DFT results

Co2F5Li4O4P (space group Cmc21, #36) / r2SCAN+U / magnetic moment: 0.00 μB/formula unit
Gd2In2LiZn (space group P-6m2, #187) / r2SCAN+D3(BJ) (remark: another spin order may be lower) / magnetic moment: 15.45 μB/formula unit
monoclinic NaSbS2 (space group C2/c) / r2SCAN+rVV10 / magnetic moment: 0.00 μB/formula unit
InO6Y3 (space group R-3, #148) / HSE06 / magnetic moment: 0.00 μB/formula unit
Al3CuP2Se2 (space group P-4m2, #115) / r2SCAN+rVV10 / magnetic moment: 0.00 μB/formula unit
RhRuTi6 (space group Pm-3, #200) / r2SCAN (remark: the magnetic order is undecided) / magnetic moment: 0.66 μB/formula unit
PmTaBr8 (space group P2/c) / r2SCAN+rVV10 (remark: 4f moments left out) / magnetic moment: 0.00 μB/formula unit
BCTSe (space group Ama2, #40) / HSE06+D3 / magnetic moment: 0.00 μB/formula unit
AlCo2Fe (space group P4/mmm, #123) / rVV10 / magnetic moment: 5.08 μB/formula unit
BiLiMn (space group P4/nmm, #129) / PBEsol (remark: not the ground state) / magnetic moment: 4.20 μB/formula unit
As4KLi2Mn4Rb (space group Pmma, #51) / r2SCAN / magnetic moment: 0.00 μB/formula unit
CoLaNi4 (space group Cmmm, #65) / r2SCAN / magnetic moment: 3.21 μB/formula unit
CoHPZr (space group P4/nmm, #129) / r2SCAN / magnetic moment: 0.00 μB/formula unit
orthorhombic C3Fe7 (space group Pnma, #62) / revPBE / magnetic moment: 12.39 μB/formula unit
CsTc3Te3 (space group Immm, #71) / r2SCAN+rVV10 (remark: the magnetic order is undecided) / magnetic moment: 0.00 μB/formula unit
Co3RuAl2 (space group P4mm) / LDA (remark: another spin order may be lower) / magnetic moment: 4.35 μB/formula unit
AgTcO4 (space group I-42m) / r2SCAN / magnetic moment: 0.00 μB/formula unit
Zr5CuBi3 (space group P63/mcm) / r2SCAN / magnetic moment: 0.00 μB/formula unit
In2LaNi (space group Cmcm, #63) / r2SCAN / magnetic moment: 0.00 μB/formula unit
Ga16Mg8OSe16Te15 (space group P1, #1) / HSEsol / magnetic moment: 0.00 μB/formula unit
Al19N18Sc (space group P3m1, #156) / r2SCAN / magnetic moment: 0.00 μB/formula unit
BaCrF5 (space group P212121) / r2SCANh / magnetic moment: 0.00 μB/formula unit
MgZnV2F10 (space group C2) / PBE0 (remark: another spin order may be lower) / magnetic moment: 4.00 μB/formula unit
La2ZnSnO6 (space group P21/c) / HSE06 / magnetic moment: 0.00 μB/formula unit
B4SSe5 (space group P21/m, #11) / r2SCAN+rVV10 / magnetic moment: 0.00 μB/formula unit
Fe2SbZr (space group P63/mmc, #194) / HSE06 (remark: not the ground state) / magnetic moment: 4.66 μB/formula unit
CoIrScSn (space group F-43m, #216) / r2SCAN+rVV10 (remark: other calculations of this phase find no net moment) / magnetic moment: 1.06 μB/formula unit
MnSn3Ti5 (space group P63/mcm, #193) / r2SCAN / magnetic moment: 0.00 μB/formula unit
CoNiTi2O6 (space group R3) / r2SCAN / magnetic moment: 0.00 μB/formula unit
Zn3(BO3)2 (space group C2/c) / r2SCAN / magnetic moment: 0.00 μB/formula unit
Fe6Co5Ni (space group Pmmm) / PBEsol (remark: another spin order may be lower) / magnetic moment: 25.78 μB/formula unit
HfTaAs (space group Pnma) / r2SCAN / magnetic moment: 0.00 μB/formula unit